Calculated properties

PBEsol gives Mg5SrTe2Se4 (space group C2) a volume of the unit cell of 567.9 Å³, a number of atoms in the cell of 24 and a volume per atom of 23.66 Å³.
WC gives Sn2Al2La (space group Fmmm) a unit cell volume of 489.9 Å³ and a number of atoms in the cell of 20.